Within r2SCAN+rVV10 shifted to the HSE06 gap, rhombohedral ordered Cs0.5Li0.5TlCl4 (R32, no. 155) is found to have an onset of direct absorption at 1 per μm of 3.61 eV, a calculated onset above band gap of 0.11 eV, an onset of direct absorption at 10 per μm of 3.87 eV, a direct absorption at 589 nm of 0.00 per μm and an efficiency of an ideal solar cell 0.5 μm thick by direct absorption of 0.9 %.
Within r2SCAN+U shifted to the HSE06 gap, orthorhombic U3O7F (Amm2, no. 38) is found to have an onset of direct absorption at 1 per μm of 3.65 eV, a calculated onset above band gap of 0.56 eV, an onset of direct absorption at 10 per μm of 4.49 eV, a direct absorption at 589 nm of 0.00 per μm and an efficiency of an ideal solar cell 0.5 μm thick by direct absorption of 0.9 %.
rhombohedral ThBa2PoO6 (R-3, no. 148) was studied in r2SCAN shifted to the HSE06 gap, where its onset of direct absorption at 1 per μm equals 4.04 eV, its calculated onset above band gap equals 0.02 eV, its onset of direct absorption at 10 per μm equals 4.39 eV, its direct absorption at 589 nm equals 0.00 per μm and its efficiency of an ideal solar cell 0.5 μm thick by direct absorption equals 0.0 %.
Within r2SCAN+rVV10 shifted to the HSE06 gap, K3TlIn2Br6 (C2/m) is found to have an onset of direct absorption at 1 per μm of 3.62 eV, a calculated onset above band gap of 0.11 eV, an onset of direct absorption at 10 per μm of 4.12 eV, a direct absorption at 589 nm of 0.00 per μm and an efficiency of an ideal solar cell 0.5 μm thick by direct absorption of 0.8 %.
Within r2SCAN+rVV10 shifted to the HSE06 gap, triclinic C9H19O5P (P-1, no. 2) is found to have an onset of direct absorption at 1 per μm of 6.97 eV, a calculated onset above band gap of 0.47 eV, an onset of direct absorption at 10 per μm of 8.37 eV, a direct absorption at 589 nm of 0.00 per μm and an efficiency of an ideal solar cell 0.5 μm thick by direct absorption of 0.0 %.
Within r2SCAN+rVV10 shifted to the HSE06 gap, Ba4H4ICl3 (P4mm) is found to have an onset of direct absorption at 1 per μm of 5.11 eV, a calculated onset above band gap of 0.97 eV, an onset of direct absorption at 10 per μm of 5.46 eV, a direct absorption at 589 nm of 0.00 per μm and an efficiency of an ideal solar cell 0.5 μm thick by direct absorption of 0.0 %.
tetragonal ThCaK2F8 (I-4m2, no. 119) was studied in r2SCAN shifted to the HSE06 gap, where its onset of direct absorption at 1 per μm equals 9.34 eV, its calculated onset above band gap equals 0.25 eV, its onset of direct absorption at 10 per μm equals 9.45 eV, its direct absorption at 589 nm equals 0.00 per μm and its efficiency of an ideal solar cell 0.5 μm thick by direct absorption equals 0.0 %.
orthorhombic ordered FrI0.25Br0.75 (Cmmm, no. 65) was studied in r2SCAN shifted to the HSE06 gap with spin–orbit coupling, where its onset of direct absorption at 1 per μm equals 4.54 eV, its calculated onset above band gap equals 0.18 eV, its onset of direct absorption at 10 per μm equals 5.51 eV, its direct absorption at 589 nm equals 0.00 per μm and its efficiency of an ideal solar cell 0.5 μm thick by direct absorption equals 0.0 %.
Within r2SCAN shifted to the HSE06 gap, trigonal Ta2SrO6 (P-31m, no. 162) is found to have an onset of direct absorption at 1 per μm of 6.09 eV, a calculated onset above band gap of 0.03 eV, an onset of direct absorption at 10 per μm of 6.33 eV, a direct absorption at 589 nm of 0.00 per μm and an efficiency of an ideal solar cell 0.5 μm thick by direct absorption of 0.0 %.
Within r2SCAN shifted to the HSE06 gap, trigonal TcMgF6 (P-31c, no. 163) is found to have an onset of direct absorption at 1 per μm of 4.54 eV, a calculated onset above band gap of 0.07 eV, an onset of direct absorption at 10 per μm of 7.26 eV, a direct absorption at 589 nm of 0.00 per μm and an efficiency of an ideal solar cell 0.5 μm thick by direct absorption of 0.0 %.
Within r2SCAN shifted to the HSE06 gap, trigonal ReCs2F6 (P-3m1, no. 164) is found to have an onset of direct absorption at 1 per μm of 4.22 eV, a calculated onset above band gap of 0.06 eV, an onset of direct absorption at 10 per μm of 8.20 eV, a direct absorption at 589 nm of 0.00 per μm and an efficiency of an ideal solar cell 0.5 μm thick by direct absorption of 0.0 %.
Within r2SCAN shifted to the HSE06 gap, monoclinic HfB2O5 (P2_1/c, no. 14) is found to have an onset of direct absorption at 1 per μm of 6.46 eV, a calculated onset above band gap of 0.19 eV, an onset of direct absorption at 10 per μm of 6.76 eV, a direct absorption at 589 nm of 0.00 per μm and an efficiency of an ideal solar cell 0.5 μm thick by direct absorption of 0.0 %.